r2SCAN predicts that Hf4RhPd (Cmmm) has an E above hull of 0.0 meV/atom, a cohesion energy of 6.41 eV atom⁻¹, a DOS at E<sub>F</sub> of 0.59 per eV per atom, a bare linear specific-heat coefficient γ<sub>b</sub> of 8.40 mJ/(mol K²), a crystallographic density D<sub>x</sub> of 13.51 g/cm^3 and a formation energy per atom including spin-orbit coupling of -0.581 eV atom⁻¹.
PBEsol+DMFT gives NbSnS3Se (Pm) a γ of 8.796 mJ/(mol K²).
r2SCAN+U predicts that PbFeP2O7 (P21/c) has a S<sub>vib</sub> at 50 K of 24 J/(mol K), a S<sub>vib</sub> at 100 K of 69 J/(mol K), a S<sub>vib</sub> at 200 K of 151 J/(mol K), a S<sub>vib</sub> at 298 K of 218 J/(mol K), a S<sub>vib</sub> at 600 K of 367 J/(mol K) and a S<sub>vib</sub> at 1000 K of 496 J/(mol K).
PBEsol+DMFT gives Ti2NbB4 (Immm) a γ of 5.810 mJ/(mol K²).